Simulation summary

Crystal	Space group	System	observed	Theory	Remark	Result
Ag6TeS2	C2/m	-	-	r²SCAN+rVV10	-	Ag 4d orbital occupancy per atom 9.8; normalized first moment of the occupied Ag 4d projected density of states about EF -4.64 eV; Te 5s orbital occupancy per atom 1.8; normalized first moment of the occupied Te 5s projected density of states about EF -11.87 eV; Te 5p orbital occupancy per atom 4.8; normalized first moment of the occupied Te 5p projected density of states about EF -3.05 eV
In2PbBr2I2	C2/m	-	-	GGA-PBEsol	-	theoretical minimum direct band gap 1.411 eV
Na2CrCl6	P21/c	-	-	HSE06	-	maximum absolute local magnetic moment on Cr (atomic-sphere integration) 2.07 μB
ZnPt2RhO6	Cmmm	-	-	r²SCAN	-	width of the photon-energy range with hyperbolic dispersion 0.94 eV; interband ε2 averaged over 800–2500 nm 2.1
Zr2Co2Zn	Immm	-	-	r²SCAN	-	second-order elastic constant C44 28.4 GPa; second-order elastic constant C55 54.2 GPa; second-order elastic constant C66 56.0 GPa
PbZrO3	R-3	-	-	r²SCAN+rVV10	-	enthalpy of formation -2.70 eV/atom
YCo2ZnGe2	P-3m1	-	-	r²SCAN	-	Bader partial charge averaged over Y sites 1.69 e; Bader partial charge averaged over Co sites -0.31 e; Bader partial charge averaged over Zn sites 0.32 e; Bader partial charge averaged over Ge sites -0.69 e
TiZnSn	Amm2	119Sn Mössbauer spectrum	-	r²SCAN	-	average isomer shift relative to CaSnO3 or SnO2 1.81 mm/s
monoclinic CaGa4O7(100)/rhombohedral MoS2(0001) interface	-	-	-	r²SCAN+rVV10	-	work of separation W_sep 0.57 J/m2; closest atomic contact across the interface 2.62 angstrom; interface dipole potential step ΔV 1.26 eV
cochromite (CoCr2O4)	-	-	density = 5.14 g/cm³ (298 K)	r²SCAN+U	-	E_above_hull 0.0 meV atom⁻¹; crystal density 5.18 g cm⁻³
Rb2KScI6	Fm-3m	-	-	r²SCAN+rVV10	-	CBM effective mass 2.50 m_e
Sr2TaWO6	Fm-3m	-	-	r²SCAN+U	-	absolute local spin moment on W including SOC 1.29 μB
V2CrMn3	P4/mmm	-	-	r²SCAN	-	modulus of rigidity (G) 86.3 GPa; Young modulus 198 GPa; Poisson's ratio ν 0.15; crystal density 6.45 g cm⁻³; bulk modulus B 93.3 GPa; universal anisotropy index A^U 0.00
RbSCN	Pnma	-	-	r²SCAN+rVV10	-	zz component of the Rb electric-field-gradient tensor in its principal axis system 3.44 ×10²¹ V/m²; electric field gradient asymmetry η at the rubidium nucleus 0.31; magnitude of CQ(Rb) 11.1 MHz; highest ν_NQR(Rb) 5.64 MHz; zz component of the C electric-field-gradient tensor in its principal axis system -3.47 ×10²¹ V/m²; electric field gradient asymmetry η at the carbon nucleus 0.01
ScHf	P-6m2	-	-	r²SCAN	-	closest Sc–Hf contact distance 3.16 angstrom
tetragonal Lu2Ge2O7	-	-	-	r²SCAN	signs depend on the cell's orientation	clamped-ion electro-optic coefficient r41 0.00 pm/V
BaMgZnO3	Cmcm	-	-	HSE06	-	theoretical bandgap energy 3.93 eV
KGaSb4	Pnma	temperature: 600, bands: hse06, carriers: holes, doping: 19	-	perturbation theory (r²SCAN)	-	ε∞ (AMSET input) 11.5
LaNi4Zn2	I4/mmm	-	-	AM05	doubtful: it includes the strain energy of another functional's geometry	enthalpy of formation -0.24 eV/atom
orthorhombic inverse perovskite Ca3GeO	Pnma	electrons	-	HSE06 + spin-orbit coupling	-	maximum S²σ/τ at 600 K 13 ×10¹⁰ W/(m K² s); maximum S²σ/τ at 900 K 22 ×10¹⁰ W/(m K² s)
Cd4ZnSe2Te3	R3m	(11-20) surface, 6.6 Å film	-	r²SCAN	-	E_surf 0.31 J/m2
Ti5Ga3Al	P63/mcm	-	-	r²SCAN	-	volume 15.9 A^3/atom
columbite MgNb2O6	-	nitrogen substituting for oxygen (N_{O}), defect on 8d at 0.24, 0.38, 0.42, under the growth conditions where it forms most easily	-	r²SCAN with HSE06 band edges	further charges may be stable	energy of formation for net charge 0 with the electron chemical potential at the VBM 2.55 eV; energy of formation for net charge -1 with the electron chemical potential at the VBM 4.66 eV
SrSnB2S6	R-3	-	-	r²SCAN	-	bulk/shear modulus ratio 2.41; vl 5.08 km s⁻¹; shear sound velocity 2.63 km s⁻¹; mean sound speed 2.94 km s⁻¹; Debye temperature 310 K; theoretical minimum κL 0.72 W/mK